{"compound": "YbPtO3", "space_group": "Cmcm", "method": "r²SCAN", "energy above hull [meV/atom]": 250, "cohesive energy [eV/atom]": 5.13, "states at Fermi level [per eV per atom]": 1.10, "unenhanced Sommerfeld coefficient [mJ/(mol K²)]": 13.00, "density [g/cm³]": 11.92, "formation energy with spin-orbit coupling [eV/atom]": -1.903}
{"compound": "GaNbRh", "space_group": "P6₃/mmc", "method": "r²SCAN", "energy above hull [meV/atom]": 0.0, "cohesive energy [eV/atom]": 5.53, "states at Fermi level [per eV per atom]": 0.44, "unenhanced Sommerfeld coefficient [mJ/(mol K²)]": 3.12, "density [g/cm³]": 9.76}
{"compound": "Sc4SbPTe2", "space_group": "P2/m", "method": "r²SCAN", "energy above hull [meV/atom]": 57, "cohesive energy [eV/atom]": 4.71, "states at Fermi level [per eV per atom]": 0.50, "unenhanced Sommerfeld coefficient [mJ/(mol K²)]": 9.52, "density [g/cm³]": 5.13, "formation energy with spin-orbit coupling [eV/atom]": -1.381}
{"compound": "Hf2RuAu6", "space_group": "C2/m", "method": "r²SCAN", "energy above hull [meV/atom]": 53, "cohesive energy [eV/atom]": 4.80, "states at Fermi level [per eV per atom]": 0.36, "unenhanced Sommerfeld coefficient [mJ/(mol K²)]": 7.56, "density [g/cm³]": 17.28, "formation energy with spin-orbit coupling [eV/atom]": -0.427}
{"compound": "CaGe₂IrZn", "space_group": "I4̄m2", "method": "r²SCAN", "energy above hull [meV/atom]": 90, "cohesive energy [eV/atom]": 4.16, "states at Fermi level [per eV per atom]": 0.49, "unenhanced Sommerfeld coefficient [mJ/(mol K²)]": 5.75, "density [g/cm³]": 8.10, "formation energy with spin-orbit coupling [eV/atom]": -0.470}
{"compound": "CuNi₃Rh₃", "space_group": "P6₃/m", "method": "r²SCAN", "energy above hull [meV/atom]": 66, "cohesive energy [eV/atom]": 4.82, "states at Fermi level [per eV per atom]": 1.13, "unenhanced Sommerfeld coefficient [mJ/(mol K²)]": 18.69, "density [g/cm³]": 10.54}
{"compound": "Mg₃Rh₄Ta", "space_group": "R3̄m", "method": "r²SCAN", "energy above hull [meV/atom]": 0.0, "cohesive energy [eV/atom]": 5.01, "states at Fermi level [per eV per atom]": 0.26, "unenhanced Sommerfeld coefficient [mJ/(mol K²)]": 4.88, "density [g/cm³]": 9.22, "formation energy with spin-orbit coupling [eV/atom]": -0.658}
{"compound": "BaZnIn", "space_group": "P63/mmc", "method": "r²SCAN", "energy above hull [meV/atom]": 60, "cohesive energy [eV/atom]": 2.38, "states at Fermi level [per eV per atom]": 0.25, "unenhanced Sommerfeld coefficient [mJ/(mol K²)]": 1.80, "density [g/cm³]": 5.65}
{"compound": "Ho₂Re₃Si₅", "space_group": "P4/mnc", "method": "r²SCAN", "remark": "4f levels left out", "energy above hull [meV/atom]": 0.0, "states at Fermi level [per eV per atom]": 0.36, "unenhanced Sommerfeld coefficient [mJ/(mol K²)]": 8.6, "density [g/cm³]": 10.43, "formation energy with spin-orbit coupling [eV/atom]": -0.622}
{"compound": "AgAu₄Y₅", "space_group": "P4/mmm", "method": "r²SCAN", "energy above hull [meV/atom]": 29, "cohesive energy [eV/atom]": 4.52, "states at Fermi level [per eV per atom]": 0.52, "unenhanced Sommerfeld coefficient [mJ/(mol K²)]": 12.2, "density [g/cm³]": 9.59, "formation energy with spin-orbit coupling [eV/atom]": -0.825}
{"compound": "La₄Zn", "space_group": "I4/mmm", "method": "r²SCAN", "energy above hull [meV/atom]": 0.0, "cohesive energy [eV/atom]": 3.60, "states at Fermi level [per eV per atom]": 0.88, "unenhanced Sommerfeld coefficient [mJ/(mol K²)]": 10.45, "density [g/cm³]": 6.12}
{"compound": "DyGe₂Rh", "space_group": "Immm", "method": "r²SCAN", "energy above hull [meV/atom]": 0.0, "states at Fermi level [per eV per atom]": 0.25, "unenhanced Sommerfeld coefficient [mJ/(mol K²)]": 2.32, "density [g/cm³]": 9.12}
{"compound": "CoCrZn₂", "space_group": "P4mm", "method": "r²SCAN", "energy above hull [meV/atom]": 146, "cohesive energy [eV/atom]": 2.73, "states at Fermi level [per eV per atom]": 0.43, "unenhanced Sommerfeld coefficient [mJ/(mol K²)]": 4.04, "density [g/cm³]": 7.82}
{"compound": "Sc₃SeTe", "space_group": "P2₁/m", "method": "r²SCAN", "energy above hull [meV/atom]": 90, "cohesive energy [eV/atom]": 4.58, "states at Fermi level [per eV per atom]": 0.60, "unenhanced Sommerfeld coefficient [mJ/(mol K²)]": 7.10, "density [g/cm³]": 5.02, "formation energy with spin-orbit coupling [eV/atom]": -1.195}
{"compound": "Au₂CuPd₅", "space_group": "I4/mmm", "method": "r²SCAN", "energy above hull [meV/atom]": 8, "cohesive energy [eV/atom]": 3.98, "states at Fermi level [per eV per atom]": 0.77, "unenhanced Sommerfeld coefficient [mJ/(mol K²)]": 14.56, "density [g/cm³]": 13.54, "formation energy with spin-orbit coupling [eV/atom]": -0.086}
{"compound": "Ca₂Pd₄ScSn₃", "space_group": "P4̄m2", "method": "r²SCAN", "energy above hull [meV/atom]": 92, "cohesive energy [eV/atom]": 4.21, "states at Fermi level [per eV per atom]": 0.46, "unenhanced Sommerfeld coefficient [mJ/(mol K²)]": 10.8, "density [g/cm³]": 6.79, "formation energy with spin-orbit coupling [eV/atom]": -0.765}